Q: What does r2SCAN shifted to the HSE06 gap give for rubidium yttrium platinum oxide (Rb2Y2PtO6) in C2/m?
A: The threshold energy for direct absorption of 1 per micrometer is 4.10 eV, the theoretical optical absorption onset relative to E_g is 0.06 eV, the threshold energy for direct absorption of 10 per micrometer is 4.22 eV, the optical absorption coefficient for vertical transitions at a wavelength of 589 nm is 0.00 per μm and the maximum theoretical PV efficiency for a 0.5-micrometer-thick absorber (direct absorption only) is 0.0 %.

Task: estimate the r2SCAN+rVV10 shifted to the HSE06 gap result for KBi(C2O4)2·5H2O in Fdd2.
Answer: threshold energy for direct absorption of 1 per micrometer 4.53 eV, theoretical optical absorption onset relative to E_g 0.28 eV, threshold energy for direct absorption of 10 per micrometer 4.58 eV, optical absorption coefficient for vertical transitions at a wavelength of 589 nm 0.00 per μm and maximum theoretical PV efficiency for a 0.5-micrometer-thick absorber (direct absorption only) 0.0 %

Q: What does r2SCAN shifted to the HSE06 gap give for BaYBS4 in P21/m?
A: The threshold energy for direct absorption of 1 per micrometer is 3.41 eV, the theoretical optical absorption onset relative to E_g is 0.65 eV, the threshold energy for direct absorption of 10 per micrometer is 4.21 eV, the optical absorption coefficient for vertical transitions at a wavelength of 589 nm is 0.00 per μm and the maximum theoretical PV efficiency for a 0.5-micrometer-thick absorber (direct absorption only) is 1.6 %.

Q: What does r2SCAN+rVV10 shifted to the HSE06 gap give for zinc gallium bromide (ZnGa2Br8) in C2/m?
A: The threshold energy for direct absorption of 1 per micrometer is 4.26 eV, the theoretical optical absorption onset relative to E_g is 0.10 eV, the threshold energy for direct absorption of 10 per micrometer is 4.91 eV, the optical absorption coefficient for vertical transitions at a wavelength of 589 nm is 0.00 per μm and the maximum theoretical PV efficiency for a 0.5-micrometer-thick absorber (direct absorption only) is 0.0 %.

Q: What does r2SCAN shifted to the HSE06 gap give for Bi2Ge2O7 in C2/m?
A: The threshold energy for direct absorption of 1 per micrometer is 4.24 eV, the theoretical optical absorption onset relative to E_g is 1.09 eV, the threshold energy for direct absorption of 10 per micrometer is 4.64 eV, the optical absorption coefficient for vertical transitions at a wavelength of 589 nm is 0.00 per μm and the maximum theoretical PV efficiency for a 0.5-micrometer-thick absorber (direct absorption only) is 0.4 %.

Q: What does r2SCAN+U shifted to the HSE06 gap give for potassium zinc manganese fluoride (K3Zn2MnF9) in P4/mmm?
A: The threshold energy for direct absorption of 1 per micrometer is 6.24 eV, the theoretical optical absorption onset relative to E_g is 1.94 eV, the threshold energy for direct absorption of 10 per micrometer is 7.90 eV, the optical absorption coefficient for vertical transitions at a wavelength of 589 nm is 0.00 per μm and the maximum theoretical PV efficiency for a 0.5-micrometer-thick absorber (direct absorption only) is 0.0 %.

Q: What does r2SCAN shifted to the HSE06 gap give for LaMoBO6 in P21?
A: The threshold energy for direct absorption of 1 per micrometer is 5.38 eV, the theoretical optical absorption onset relative to E_g is 0.27 eV, the threshold energy for direct absorption of 10 per micrometer is 5.55 eV, the optical absorption coefficient for vertical transitions at a wavelength of 589 nm is 0.00 per μm and the maximum theoretical PV efficiency for a 0.5-micrometer-thick absorber (direct absorption only) is 0.0 %.

Q: What does r2SCAN+rVV10 shifted to the HSE06 gap give for barium lanthanum lutetium sulfide (Ba3LaLuS6) in R-3c?
A: The threshold energy for direct absorption of 1 per micrometer is 3.19 eV, the theoretical optical absorption onset relative to E_g is 0.04 eV, the threshold energy for direct absorption of 10 per micrometer is 3.34 eV, the optical absorption coefficient for vertical transitions at a wavelength of 589 nm is 0.00 per μm and the maximum theoretical PV efficiency for a 0.5-micrometer-thick absorber (direct absorption only) is 2.8 %.

Task: estimate the r2SCAN shifted to the HSE06 gap result for NaCaSiO3(OH) in P21.
Answer: threshold energy for direct absorption of 1 per micrometer 6.92 eV, theoretical optical absorption onset relative to E_g 0.62 eV, threshold energy for direct absorption of 10 per micrometer 7.64 eV, optical absorption coefficient for vertical transitions at a wavelength of 589 nm 0.00 per μm and maximum theoretical PV efficiency for a 0.5-micrometer-thick absorber (direct absorption only) 0.0 %

Task: estimate the r2SCAN+U shifted to the HSE06 gap result for CoNb3(PO4)6 in P1.
Answer: threshold energy for direct absorption of 1 per micrometer 3.35 eV, theoretical optical absorption onset relative to E_g 0.03 eV, threshold energy for direct absorption of 10 per micrometer 3.91 eV, optical absorption coefficient for vertical transitions at a wavelength of 589 nm 0.00 per μm and maximum theoretical PV efficiency for a 0.5-micrometer-thick absorber (direct absorption only) 2.0 %

Q: What does r2SCAN+rVV10 shifted to the HSE06 gap give for thallium aluminum thorium sulfide (TlAlThS4) in P2_1/m?
A: The threshold energy for direct absorption of 1 per micrometer is 3.50 eV, the theoretical optical absorption onset relative to E_g is 0.44 eV, the threshold energy for direct absorption of 10 per micrometer is 4.10 eV, the optical absorption coefficient for vertical transitions at a wavelength of 589 nm is 0.00 per μm and the maximum theoretical PV efficiency for a 0.5-micrometer-thick absorber (direct absorption only) is 1.0 %.

Task: estimate the r2SCAN shifted to the HSE06 gap result for rubidium calcium fluoride (Rb3Ca2F7) in I4/mmm.
Answer: threshold energy for direct absorption of 1 per micrometer 8.31 eV, theoretical optical absorption onset relative to E_g 0.10 eV, threshold energy for direct absorption of 10 per micrometer 9.71 eV, optical absorption coefficient for vertical transitions at a wavelength of 589 nm 0.00 per μm and maximum theoretical PV efficiency for a 0.5-micrometer-thick absorber (direct absorption only) 0.0 %

Q: What does r2SCAN shifted to the HSE06 gap give for AlGeO3 in P-31m?
A: The threshold energy for direct absorption of 1 per micrometer is 5.07 eV, the theoretical optical absorption onset relative to E_g is 0.03 eV, the threshold energy for direct absorption of 10 per micrometer is 6.01 eV, the optical absorption coefficient for vertical transitions at a wavelength of 589 nm is 0.00 per μm and the maximum theoretical PV efficiency for a 0.5-micrometer-thick absorber (direct absorption only) is 0.0 %.

Q: What does r2SCAN shifted to the HSE06 gap give for VO2F in Cc?
A: The threshold energy for direct absorption of 1 per micrometer is 3.05 eV, the theoretical optical absorption onset relative to E_g is 0.13 eV, the threshold energy for direct absorption of 10 per micrometer is 3.10 eV, the optical absorption coefficient for vertical transitions at a wavelength of 589 nm is 0.00 per μm and the maximum theoretical PV efficiency for a 0.5-micrometer-thick absorber (direct absorption only) is 3.9 %.

Task: estimate the r2SCAN+rVV10 shifted to the HSE06 gap result for Pd(BF4)F in C2/c.
Answer: threshold energy for direct absorption of 1 per micrometer 3.20 eV, theoretical optical absorption onset relative to E_g 0.05 eV, threshold energy for direct absorption of 10 per micrometer 3.99 eV, optical absorption coefficient for vertical transitions at a wavelength of 589 nm 0.00 per μm and maximum theoretical PV efficiency for a 0.5-micrometer-thick absorber (direct absorption only) 2.8 %

Task: estimate the r2SCAN shifted to the HSE06 gap with spin–orbit coupling result for Na2BaPa2O7 in I4/mmm.
Answer: threshold energy for direct absorption of 1 per micrometer 5.12 eV, theoretical optical absorption onset relative to E_g 0.55 eV, threshold energy for direct absorption of 10 per micrometer 5.80 eV, optical absorption coefficient for vertical transitions at a wavelength of 589 nm 0.00 per μm and maximum theoretical PV efficiency for a 0.5-micrometer-thick absorber (direct absorption only) 0.0 %

Q: What does r2SCAN+rVV10 shifted to the HSE06 gap give for thallium yttrium magnesium chloride (TlYMgCl6) in P-31c?
A: The threshold energy for direct absorption of 1 per micrometer is 5.58 eV, the theoretical optical absorption onset relative to E_g is 0.22 eV, the threshold energy for direct absorption of 10 per micrometer is 5.73 eV, the optical absorption coefficient for vertical transitions at a wavelength of 589 nm is 0.00 per μm and the maximum theoretical PV efficiency for a 0.5-micrometer-thick absorber (direct absorption only) is 0.0 %.

Q: What does r2SCAN+rVV10 shifted to the HSE06 gap give for C18H16Cl2N2O10 in P-1?
A: The threshold energy for direct absorption of 1 per micrometer is 2.93 eV, the theoretical optical absorption onset relative to E_g is 0.11 eV, the threshold energy for direct absorption of 10 per micrometer is 3.98 eV, the optical absorption coefficient for vertical transitions at a wavelength of 589 nm is 0.00 per μm and the maximum theoretical PV efficiency for a 0.5-micrometer-thick absorber (direct absorption only) is 2.4 %.

Q: What does r2SCAN+rVV10 shifted to the HSE06 gap give for C14H14Sn in P-1?
A: The threshold energy for direct absorption of 1 per micrometer is 3.60 eV, the theoretical optical absorption onset relative to E_g is 0.13 eV, the threshold energy for direct absorption of 10 per micrometer is 3.65 eV, the optical absorption coefficient for vertical transitions at a wavelength of 589 nm is 0.00 per μm and the maximum theoretical PV efficiency for a 0.5-micrometer-thick absorber (direct absorption only) is 0.9 %.

Q: What does r2SCAN shifted to the HSE06 gap give for HgCd(SCN)4 in I-4?
A: The threshold energy for direct absorption of 1 per micrometer is 3.79 eV, the theoretical optical absorption onset relative to E_g is 0.19 eV, the threshold energy for direct absorption of 10 per micrometer is 3.89 eV, the optical absorption coefficient for vertical transitions at a wavelength of 589 nm is 0.00 per μm and the maximum theoretical PV efficiency for a 0.5-micrometer-thick absorber (direct absorption only) is 0.3 %.

Q: What does r2SCAN shifted to the HSE06 gap give for CsSr4(BO3)3 in Ama2?
A: The threshold energy for direct absorption of 1 per micrometer is 6.91 eV, the theoretical optical absorption onset relative to E_g is 0.57 eV, the threshold energy for direct absorption of 10 per micrometer is 7.37 eV, the optical absorption coefficient for vertical transitions at a wavelength of 589 nm is 0.00 per μm and the maximum theoretical PV efficiency for a 0.5-micrometer-thick absorber (direct absorption only) is 0.0 %.

Q: What does r2SCAN+rVV10 shifted to the HSE06 gap give for cesium potassium europium iodide (CsKEu2I6) in Amm2?
A: The threshold energy for direct absorption of 1 per micrometer is 3.41 eV, the theoretical optical absorption onset relative to E_g is 0.10 eV, the threshold energy for direct absorption of 10 per micrometer is 4.17 eV, the optical absorption coefficient for vertical transitions at a wavelength of 589 nm is 0.00 per μm and the maximum theoretical PV efficiency for a 0.5-micrometer-thick absorber (direct absorption only) is 1.7 %.

Q: What does r2SCAN+rVV10 shifted to the HSE06 gap give for cesium lithium copper chloride (Cs2LiCuCl4) in Fddd?
A: The threshold energy for direct absorption of 1 per micrometer is 4.74 eV, the theoretical optical absorption onset relative to E_g is 0.29 eV, the threshold energy for direct absorption of 10 per micrometer is 5.76 eV, the optical absorption coefficient for vertical transitions at a wavelength of 589 nm is 0.00 per μm and the maximum theoretical PV efficiency for a 0.5-micrometer-thick absorber (direct absorption only) is 0.0 %.

Task: estimate the r2SCAN+rVV10 shifted to the HSE06 gap result for CeHCl5 in C2/c.
Answer: threshold energy for direct absorption of 1 per micrometer 3.03 eV, theoretical optical absorption onset relative to E_g 0.11 eV, threshold energy for direct absorption of 10 per micrometer 3.27 eV, optical absorption coefficient for vertical transitions at a wavelength of 589 nm 0.00 per μm and maximum theoretical PV efficiency for a 0.5-micrometer-thick absorber (direct absorption only) 4.3 %